formula & symmetry & theory & result \\
\hline
Al1 Ge1 Y1 & P-6m2 & r²SCAN+D3(BJ)-ATM & conventional cell volume (Z = 1) 61.25 Å³ \\
VAsP & C2/m & r2SCAN meta-GGA & conventional cell volume (12 atoms) 179.5 Å³ \\